HSE06+D3(BJ) run on CuSiSO2 [Pmc21, no. 26] finished: maximum site-projected spin moment = 0.559 μB
TM run on calcium magnesium vanadium iodide (CaMgVI6) [P312, no. 149], +2% biaxial strain in the (0001) plane, other dimensions held finished: maximum site-projected spin moment = 2.600 μB
DFT-PBEsol run on GdSF [P4/nmm, no. 129] finished: maximum site-projected spin moment = 6.898 μB
HSE12s run on CsGdSe2 [R-3m] finished: maximum site-projected spin moment = 7.053 μB